First-principles data

DFT (PBEsol) gives GeSi3 (P-3m1) an a-axis lattice constant of 3.863 angstrom, a cell parameter along the c axis of 12.77 angstrom, a density of 3.159 g/cc and an avg. NN distance rNN of 2.367 angstrom. r²SCAN with HSE06 band edges predicts that an Ag vacancy in AgAuIn2O4 (P-6m2, #187) (host decomposition products as atomic reservoirs) has a formation energy with the Fermi level at midgap of 0.86 eV. DFT (r2SCAN) gives Hf3Zr2Rh3 (Immm) an unscreened plasma frequency of 4.14 eV, a vF,rms of 4.67 ×10⁵ m/s, a resistivity–mean free path product (ρλ) of 14.3 ×10⁻¹⁶ Ω m², a smallest principal plasma frequency of 2.61 eV, a largest principal plasma frequency of 5.35 eV and a product of resistivity and electron mean free path along the most favourable axis of 8.69 ×10⁻¹⁶ Ω m². DFT (r2SCAN) predicts that the (101) ErPt2Si surface (Pnma, #62) has an E_surf of 1.51 J/m². DFT (r2SCAN) predicts that Ca3Ac2Sb3O14 (C2/m, #12) has a mean Bader charge on calcium atoms of 1.62 e, a mean Bader charge on actinium atoms of 2.31 e, a mean Bader charge on antimony atoms of 3.07 e and a mean Bader charge on oxygen atoms of -1.33 e. DFT (r2SCAN) predicts that Ta11Cr (Cmmm, #65) (at a pressure of 4 GPa) has a near-Fermi-level density of states (DOS, window half-width ≈ 0.4 eV) of 1.174 states/eV per atom. r²SCAN+rVV10 gives the (310) surface plane of copper(II) diselenite (CuSe2O5) (C2/c, #15) (terminated by Se (out of SeO2), with 3 O, 2 O (out of SeO2) and Cu2Se2 beneath) an isotropic surface stress f (tensile positive) of 0.1 N/m. hybrid DFT (HSE06) gives NaBa4Ta3O12 (Im-3m, #229) a ΔEf of -2.99 eV/atom.